Simulation summary

We ran HSE06, of the electrons alone, at long wavelengths on delafossite CuInO2 (R-3m) and found that its double refraction is 0.171 and its real part of the refractive index is 2.084.
When HgO2Sr (#166) is calculated with HSE06, of the electrons alone, at long wavelengths, the double refraction is 0.257 and the real part of the refractive index is 1.816.
When Rb2TeSe4 (C2/m) is calculated with r2SCAN, of the electrons alone, at long wavelengths, the double refraction is 0.561 and the real part of the refractive index is 2.670.
When Br3I2Li5 (#36) is calculated with r2SCAN, of the electrons alone, the double refraction is 0.012 and the real part of the refractive index is 1.689.
When ClIO4Ta2 (#38) is calculated with r2SCAN, of the electrons alone, the double refraction is 0.333 and the real part of the refractive index is 2.348.
When BiCl3 (#62) is calculated with r2SCAN, of the electrons alone, at long wavelengths, the double refraction is 0.157 and the real part of the refractive index is 2.163.
When As4CdMgSi2 (#7) is calculated with r2SCAN, of the electrons alone, at long wavelengths, the double refraction is 0.055 and the real part of the refractive index is 3.113.
When CN2Pb (#62) is calculated with r2SCAN, of the electrons alone, at long wavelengths, the double refraction is 0.662 and the real part of the refractive index is 2.399.
We ran r2SCAN, of the electrons alone, at long wavelengths on As2Au3K3 (#166) and found that its double refraction is 0.688 and its real part of the refractive index is 2.958.
We ran r2SCAN, of the electrons alone, at long wavelengths on WOCl3 (Imm2) and found that its double refraction is 0.361 and its real part of the refractive index is 2.206.
We ran r2SCAN, of the electrons alone, at long wavelengths on HgO3Te (#39) and found that its double refraction is 0.251 and its real part of the refractive index is 2.402.
We ran r2SCAN, of the electrons alone, at long wavelengths on CdCsSe3Y (#63) and found that its double refraction is 0.319 and its real part of the refractive index is 2.256.
When Ba2Cl2Se (#164) is calculated with r2SCAN, of the electrons alone, the double refraction is 0.058 and the real part of the refractive index is 1.889.
When AuScSe2 (R-3m) is calculated with r2SCAN, of the electrons alone, at long wavelengths, the double refraction is 0.415 and the real part of the refractive index is 2.811.
When GaI2Na (#63) is calculated with r2SCAN, of the electrons alone, at long wavelengths, the double refraction is 0.382 and the real part of the refractive index is 2.424.
We ran r2SCAN, of the electrons alone on FHgI (#59) and found that its double refraction is 0.712 and its real part of the refractive index is 2.231.
In experiments on O5V2 (Pmmn), the refractive index is 2.42. When O5V2 (#12) is calculated with r2SCAN, of the electrons alone, at long wavelengths, the double refraction is 0.484 and the real part of the refractive index is 2.299.
We ran HSE06, of the electrons alone, at long wavelengths on FKMoO3 (#11) and found that its double refraction is 0.243 and its real part of the refractive index is 1.674.
When Li2O13Ti6 (#12) is calculated with HSE06, of the electrons alone, at long wavelengths, the double refraction is 0.223 and the real part of the refractive index is 2.045.
As measured, CuGaS2 (I-42d) has a size of the birefringence of 0.0057 (ne < no) and a refractive index of 2.67 (chalcopyrite). We ran r2SCAN, of the electrons alone, at long wavelengths on chalcopyrite CuGaS2 (I-42d) and found that its double refraction is 0.009 and its real part of the refractive index is 2.720.
When LiO2Ta (#194) is calculated with HSE06, of the electrons alone, at long wavelengths, the double refraction is 1.133 and the real part of the refractive index is 2.673.
We ran r2SCAN, of the electrons alone on CdRbSbTe3 (#36) and found that its double refraction is 1.069 and its real part of the refractive index is 3.253.
When Al2B2O7Sn (#148) is calculated with r2SCAN, of the electrons alone, at long wavelengths, the double refraction is 0.139 and the real part of the refractive index is 1.704.
We ran r2SCAN, of the electrons alone, at long wavelengths on As2BCsLi2 (#139) and found that its double refraction is 0.860 and its real part of the refractive index is 2.435.
We ran r2SCAN, of the electrons alone, at long wavelengths on AcTe2Tl (#141) and found that its double refraction is 0.198 and its real part of the refractive index is 2.914.
We ran r2SCAN, of the electrons alone, at long wavelengths on B3F12K2Na (#5) and found that its double refraction is 0.014 and its real part of the refractive index is 1.294.
When Cs2LiS4Sb (#121) is calculated with r2SCAN, of the electrons alone, at long wavelengths, the double refraction is 0.054 and the real part of the refractive index is 1.982.
We ran r2SCAN, of the electrons alone, at long wavelengths on ISbSe (#62) and found that its double refraction is 0.918 and its real part of the refractive index is 3.130.
We ran r2SCAN, of the electrons alone, at long wavelengths on BrNdO (#129) and found that its double refraction is 0.090 and its real part of the refractive index is 2.072.